DFT results

[r²SCAN] Ca2NZn [Cmcm]: heat of formation = -0.66 eV per atom
[r²SCAN] beta-K2SO4-type Cs2O4Se: conduction-band effective mass along a = 0.51 m_e, electron effective mass along the c axis = 0.54 m_e, conduction-band effective mass along b = 0.55 m_e
[r²SCAN] MoTiZn2 [P4/mmm]: heat of formation = -0.14 eV per atom
[r²SCAN] TiRhSi [Pnma]: cell volume per atom = 14.3 A^3/atom
[r2SCAN+U] CKNpO5 [P6_3/mmc]: heat of formation = -2.55 eV per atom
[r²SCAN] La3GaSn2 [Pnma]: zz component of the Ga electric-field-gradient tensor in its principal axis system = -6.07 ×10²¹ V/m², asymmetry parameter of the electric field gradient at Ga = 0.18, magnitude of the Ga quadrupole coupling constant = 25.1 MHz, maximum gallium nuclear quadrupole resonance (NQR) frequency = 12.6 MHz
[r2SCAN+rVV10] LiClO4·3H2O [P6_3mc]: mean force-constant self-term for Li = 64 N/m, mean force-constant self-term for H = 288 N/m, mean force-constant self-term for Cl = 1310 N/m, mean force-constant self-term for O = 454 N/m
[r²SCAN] Cr3Ta4 [Cmmm], Nb_Ta (15-fold site), substituted fraction x = 1/16: ΔE_sub = 0.15 eV
[r2SCAN+rVV10 shifted to the HSE06 gap] AcNa3Np2Te6 [C2/m]: refractive index at 589 nm normal to the ab plane = 2.70, refractive index at 589 nm for light polarized along a = 3.11, real part of the refractive index for E ∥ b at 589 nm = 3.46
[r2SCAN+U] BiFeNi2O6 [R3]: heat of formation = -1.27 eV per atom
[r2SCAN+U] CoGaLa2O6 [R-3], temp. 300 K: single-grain lattice thermal conductivity κ_l (a axis, 100 nm grain) = 2.6 W/m·K, κ_L along b in a single 100 nm grain = 2.6 W/m·K, c-axis κ_ph within one 100 nm crystallite = 3.4 W/m·K
[PET-OMat-S+D3(BJ) (machine-learned potential)] Zn2Pb2SnS5 [R3m]: lowest zone-center optical phonon frequency (negative if imaginary) = -27.98 1/cm
[r²SCAN] Hf2NTiZn [P4/mmm]: electronic density of states at the Fermi level N(E_F) = 0.47 per eV per atom
[GGA-PBEsol] InSb2Sn [P4/mmm], -3% (001) biaxial strain, out-of-plane dimension fixed (remark: doubtful): energy relative to the unstrained structure = 28.79 meV per atom
[r²SCAN] IrNaO6Pr2 (010) surface [P2_1/c], top layer O, then O and Pr (remark: 4f moments left out): on-site magnetic moment μ of the outermost Ir atoms = 0.71 μ_B
[r²SCAN] AlMg2 [P-62m]: orbital-resolved DOS at E_F for Al 3p (eV⁻¹ per Al atom) = 0.50
[HISS] GeSi3 [P2/m], -1.5% (010) biaxial strain, out-of-plane dimension fixed: computed min. direct gap = 0.924 eV, energy relative to the unstrained structure = 7.527 meV per atom, average of the two in-plane principal stresses (tension taken as positive) = -4.056 GPa
[r²SCAN] YScRh2 [P4/mmm]: cell volume per atom = 18.2 A^3/atom
[r²SCAN] ZrTi2AuO [P4/mmm]: plasma frequency = 2.00 eV, root-mean-square Fermi velocity = 2.44 ×10⁵ m/s, ρλ = 32.2 ×10⁻¹⁶ Ω m², minimum plasma energy ħω_p = 1.88 eV, maximum Drude plasma frequency = 2.22 eV, resistivity × MFP along the best axis = 28.4 ×10⁻¹⁶ Ω m²
[r²SCAN] Ba2O4Pt [Cmmm]: lowest zone-center optical phonon frequency (negative if imaginary) = 65.51 1/cm
[r²SCAN] AlFe2GaIr4 [P4/mmm]: Fermi-level DOS including spin-orbit effects = 0.50 per eV per atom
[HSE] SnZnTe2 [P63mc]: computed min. direct gap = 0.819 eV, reciprocal of the direction-averaged inverse hole effective mass = 0.262 m_e
[GGA-PBEsol] Ag9Cu3Sn4 [Pm]: density of states N(E) averaged over approximately E_F ± 0.4 eV = 0.240 states/eV per atom
[r²SCAN] CTa3 [Pmmn]: average interband dielectric loss factor ε″ over the 800–2500 nm band = 32
[r²SCAN] Cr3GaSe8Ti [R3m]: total magnetic moment per atom = 0.00 μ_B/atom
[r2SCAN+D3(BJ)] C5H4Br2OS2 [C2/c], at p = 3 GPa: reciprocal of the direction-averaged inverse hole effective mass = 0.796 m_e
[r²SCAN] O13Re2S2 [Pbcm]: r²SCAN energy gap without spin-orbit interaction = 2.60 eV
[r²SCAN] Fe7Ge8Ni8 [F-43m]: cell volume per atom = 14.5 A^3/atom
[HSE] FeLi4O12SbTe2 [P1]: largest unsigned sphere-projected magnetic moment among iron sites = 4.02 μ_B
[r2SCAN+rVV10] C11H10N2O3 [P21/m]: distance to the convex hull = 284 meV per atom, cohesive energy per atom = 5.03 eV per atom, mass density = 1.50 g/cm3
[GGA-PBEsol] HgMg2Te5Zn2 [I-4m2], at p = 1.5 GPa (remark: doubtful): ε_∞ (isotropic average) = 8.247, isotropically averaged refractive index n(λ → ∞) = 2.872
[r²SCAN] BaCaAg2P2 [P-3m1]: Ba 5p electron count per atom (filled states) = 6.0, centre of gravity of the occupied Ba 5p states with respect to the top of the valence band = -14.05 eV, Ag 4d electron count per atom (filled states) = 9.8, centre of gravity of the occupied Ag 4d states with respect to the top of the valence band = -5.52 eV, P 3p electron count per atom (filled states) = 4.7, centre of gravity of the occupied P 3p states with respect to the top of the valence band = -2.84 eV